DFT results

According to DFT-PBEsol, Fe6GaGe in P4/mmm has an atomic volume of 12 Å3/atom.
At the r²SCAN+U+rVV10 level, NiIrCl5 in Fddd shows a D_calc of 4.75 g/cm3 and a signed distance to the hull of all other phases (positive above) of 24 meV per atom.